Computed values

1. Re2Co3Zn [P-3m1]: r2SCAN volume of the conventional unit cell 150.2 Å³, number of formula units Z 2
2. tetragonal Li2Cd3SiSb4 [I-42m, #121]: r2SCAN unit-cell volume 547.4 Å³, number of formula units Z 2
3. CaSiPAs [I212121]: PET-OMAD-S (machine-learned potential) cell volume (Z = 4) 356.0 Å³, volume per atom 22.25 Å³
4. Sc4TeS2 [Cmcm]: r²SCAN+rVV10 cell volume 565.0 Å³, number of atoms in the cell 28
5. Y2Ni2Ga3 [C2/m]: r2SCAN unit cell volume 244.6 Å³, number of formula units Z 2
6. Ti2V3C5 [R-3m]: r2SCAN volume of the conventional unit cell (hexagonal axes) 280.8 Å³, number of atoms in the cell 30
7. orthorhombic thallium gallium oxide (TlGaO2) [Ima2, #46]: r2SCAN volume of the conventional unit cell 251.2 Å³, number of formula units Z 4
8. monoclinic lutetium cobalt iridium oxide (Lu2CoIrO6) [P21/c, #14]: r²SCAN+U unit cell volume 222.8 Å³, number of atoms in the cell 20
9. trigonal U2N2S [P-3m1, #164]: MACE-MPA-0 (machine-learned potential) cell volume (Z = 1) 81.54 Å³, volume per atom 16.31 Å³
10. Ge2ZrTiO6 [Pmm2]: PBEsol conventional cell volume 130.8 Å³, number of formula units Z 1
11. monoclinic Bi2IBr [C2/m, #12]: r²SCAN+rVV10 volume of the conventional unit cell 584.8 Å³, number of formula units Z 4
12. In3Ga2B2P7 [R3m]: PBEsol volume of the conventional unit cell (hexagonal axes) 829.4 Å³, number of formula units Z 3, volume per atom 19.75 Å³
13. Mn3PtNi4 [C2/m]: MACE-MPA-0 (machine-learned potential) cell volume V 201.5 Å³, number of atoms in the cell 16, volume per atom 12.59 Å³
14. trigonal hafnium copper phosphide (HfCu2P2) [P-3m1, #164]: r2SCAN cell volume V (Z = 1) 75.95 Å³
15. rhombohedral tin mercury zinc telluride (SnHg3ZnTe5) [R3m, #160]: PBE0 volume of the conventional unit cell (hexagonal axes, Z = 3) 1077 Å³
16. rhombohedral InBN2 [R3m, #160]: PBE conventional cell volume (hexagonal axes, Z = 3) 129.2 Å³
17. monoclinic intermetallic MgHg3RhNi [C2/m, #12]: r²SCAN+rVV10 unit cell volume 235.8 Å³, number of atoms in the cell 12
18. rhombohedral Co2Ge3S3 [R-3, #148]: PBE cell volume V (hexagonal axes, Z = 6) 793.4 Å³
19. trigonal strontium europium silver antimonide (SrEuAg2Sb2) [P-3m1, #164]: r²SCAN+rVV10 unit cell volume (6 atoms) 163.6 Å³, volume per atom 27.26 Å³
20. aluminum arsenide: r2SCAN unit cell volume 182.9 Å³, number of atoms in the cell 8
21. rhombohedral lithium osmium tantalum oxide (Li2OsTaO6) [R3, #146]: r2SCAN volume of the conventional unit cell (hexagonal axes, Z = 3) 307.2 Å³
22. cubic cesium lithium bismuth fluoride (Cs2LiBiF6) [Fm-3m, #225]: r2SCAN volume of the conventional unit cell 706.4 Å³, number of formula units Z 4, volume per atom 17.66 Å³
23. Ni4Au3In3 [P2/m]: BLYP unit-cell volume 180.4 Å³, number of atoms in the cell 10, volume per atom 18.04 Å³
24. rhombohedral PbSi4C5 [R3m, #160]: GFN1-xTB (tight binding) volume of the conventional unit cell (hexagonal axes, Z = 3) 370.1 Å³, volume per atom 12.34 Å³